Calculated properties

BaPdPtGa3 intermetallic (Cmcm, orthorhombic) / DFT-r2SCAN / electric field gradient Vzz at Ba: 1.79 ×10²¹ V/m² / asymmetry parameter of the electric field gradient at Ba: 0.13 / magnitude of CQ(Ba): 10.2 MHz / highest NQR transition frequency for Ba: 5.13 MHz / electric field gradient Vzz at Pd: 3.51 ×10²¹ V/m² / asymmetry parameter of the electric field gradient at Pd: 0.98
HfZr2Ni4Sb4 (I-42m) / DFT-r2SCAN / electric field gradient Vzz at Hf: -1.29 ×10²¹ V/m² / asymmetry parameter of the electric field gradient at Hf: 0.00 / magnitude of CQ(Hf): 105 MHz / highest NQR transition frequency for Hf: 22.5 MHz / electric field gradient Vzz at Zr: -1.01 ×10²¹ V/m² / asymmetry parameter of the electric field gradient at Zr: 0.00